## 1T-SiTe₂
Eliashberg theory (on r2SCAN's linear response, with PBEsol's spin-orbit correction) results
remark: relaxed again to a c axis 6% longer than its try's
Sommerfeld constant from r2SCAN with any spin-orbit coupling correction included: 6.17 mJ/(mol K²)
anisotropic Eliashberg Tc (r2SCAN, with any spin-orbit correction): 4.3 K
λep: 0.79
Tc (isotropic Migdal–Eliashberg): 3.9 K

## Ti₂BC (space group Cmcm)
r2SCAN with the coupling to phonons results
Sommerfeld constant from r2SCAN with any spin-orbit coupling correction included: 4.61 mJ/(mol K²)

## ScGe (space group Cmcm)
r2SCAN with the coupling to phonons results
Sommerfeld constant from r2SCAN with any spin-orbit coupling correction included: 2.81 mJ/(mol K²)

## ScGeSi (space group Cmcm)
r2SCAN with the coupling to phonons results
Sommerfeld constant from r2SCAN with any spin-orbit coupling correction included: 3.47 mJ/(mol K²)